Simulation summary

[r²SCAN] La3Ir3Sb4 (space group I-43d): ε1 at 633 nm = 3.5, imaginary dielectric function ε2(633 nm) = 9.3
[r²SCAN] Ca3Pt7Au2 (space group R-3m): Drude plasma frequency = 3.21 eV, rms band velocity at the Fermi level = 3.47 ×10⁵ m/s, ρλ = 18.7 ×10⁻¹⁶ Ω m², smallest principal plasma frequency = 2.74 eV, max. plasma freq. = 3.43 eV, product of bulk resistivity and mean free path (ρ0λ) along the optimal axis = 17.4 ×10⁻¹⁶ Ω m²